DFT results

Calculations on Sn2Te3 (R-3m) with HSE06+D3 yield a unit cell volume (hexagonal axes, 15 atoms) of 441.3 Å³. Calculations on K2AgRhI6 (P-3m1) with r²SCAN+rVV10 yield a unit cell volume of 377.4 Å³ and a number of atoms in the cell of 10. With DFT-r2SCAN, we obtain for Sr3Zn3Si2Ge (R32) a unit cell volume (hexagonal axes, Z = 3) of 653.0 Å³ and a volume per atom of 24.18 Å³. Calculations on Li2PtSn (F-43m) with vdW-DF2 yield a unit cell volume of 279.2 Å³ and a number of formula units Z of 4.